Computed values

We ran r2SCAN with HSE06's shift on a-Hf₁₉Ta₇.₃Al₇O₆₆.₇ (remark: a learned potential made the glass) and found that its calculated Tauc gap is 4.988 eV and its refractive index at 633 nm is 2.046.

When a-Si₂₄.₉Al₁₄O₄₁.₅N₁₉.₅ is calculated with r2SCAN with HSE06's shift (remark: a learned potential made the glass), the calculated Tauc gap is 5.336 eV and the refractive index at 633 nm is 1.714.

We ran r2SCAN with HSE06's shift on amorphous Zr64Si36 oxide (remark: a learned potential made the glass) and found that its calculated Tauc gap is 5.356 eV and its refractive index at 633 nm is 1.948.

When amorphous Hf73Lu27 oxide is calculated with r2SCAN with HSE06's shift (remark: a learned potential made the glass), the calculated Tauc gap is 5.468 eV and the refractive index at 633 nm is 2.056.